{"formula": "RuCo2AlC", "sg": "P4/mmm", "xc": "DFT-r2SCAN", "total magnetic moment per atom [μ_B/atom]": 0.3}
{"formula": "Ba2SrRuO6", "sg": "I4/m", "case": "under biaxial strain of -1.5% in the (001) plane", "xc": "DFT-r2SCAN", "remark": "not the ground state", "total magnetic moment per atom [μ_B/atom]": 0.2}
{"formula": "Ba3Au", "sg": "Cmcm", "xc": "r2SCAN+rVV10", "total magnetic moment per atom [μ_B/atom]": 0.1}
{"formula": "ZrTiAs", "sg": "I4/mmm", "xc": "DFT-r2SCAN", "total magnetic moment per atom [μ_B/atom]": 0.0}
{"formula": "Hf3SnO8", "sg": "P1", "xc": "DFT-r2SCAN", "total magnetic moment per atom [μ_B/atom]": 0.0}
{"formula": "Ni9CuGe2", "sg": "P4/mmm", "xc": "DFT-r2SCAN", "total magnetic moment per atom [μ_B/atom]": 0.3}
{"formula": "MnCo2InN", "sg": "P4/mmm", "xc": "DFT-r2SCAN", "total magnetic moment per atom [μ_B/atom]": 1.1}
{"formula": "YSbSe4", "sg": "Pc", "xc": "r2SCAN+rVV10", "total magnetic moment per atom [μ_B/atom]": 0.0}